| Compound | Symmetry | Functional | D(EF) [per eV per atom] |
|---|---|---|---|
| YCo9Ge4 | I4/mcm | r2SCAN meta-GGA | 0.59 |
| beta-V2N | P-31m | r2SCAN meta-GGA | 0.51 |
| Sr3Fe2GaO9 (strontium iron gallium oxide) | #164 | r2SCAN+U | 0.25 |
| LaPtZnAl2 intermetallic | #129 | r2SCAN meta-GGA | 0.52 |
| Sr8Pd2In intermetallic | #12 | r2SCAN meta-GGA | 0.80 |
| RuRhPdPt intermetallic | #99 | r2SCAN meta-GGA | 0.90 |
| La5CoAu2 | Pbam | r2SCAN meta-GGA | 1.09 |
| Zr2Ta4Ga3C3 (zirconium tantalum gallium carbide) | #15 | r2SCAN meta-GGA | 0.28 |